First-principles data

- triclinic Cl8 In1 Sn2 Tl1 [P$\bar{1}$]: r2SCAN+rVV10 field gradient Vzz (Sn) -13.2 ×10²¹ V/m², field gradient's asymmetry (Sn) 0.53
- tetragonal Al1 Cu4 Ga3 Sr2 [P$\bar{4}$m2]: r2SCAN mean Bader charge (Sr) 1.37 e, mean Bader charge (Cu) -0.74 e, mean Bader charge (Ga) -0.25 e, mean Bader charge (Al) 0.97 e